crystal, symmetry, method, result
LuGaAl₂O₆, R3m, DFT (r2SCAN), unit cell volume (hexagonal axes) 314.8 Å³; number of formula units Z 3
Pd₄GeSi₃, Pm, PET-OMat-S (machine-learned potential), unit cell volume 123.7 Å³; number of atoms in the cell 8
hexagonal Li₃P, P6₃/mmc, MS2, unit cell volume 112.9 Å³; number of formula units Z 2
Ni₂Cu₃Co₃, P-6m2, PET-OMat-S (machine-learned potential), unit cell volume 97.34 Å³; number of atoms in the cell 8; volume per atom 12.17 Å³
fergusonite LuNbO₄, C2/c, DFT (r2SCAN), unit cell volume (24 atoms) 284.7 Å³; volume per atom 11.86 Å³
LiAgSn₂Br₆, R3, r2SCAN+rVV10, "unit cell volume (hexagonal axes, 30 atoms) 900.3 Å³"
YTi2Ni9, P4/mmm, DFT (r2SCAN), unit cell volume 146.5 Å³; number of formula units Z 1
Tl₂SbBi, I-42d, DFT (PBEsol), unit cell volume (16 atoms) 615.7 Å³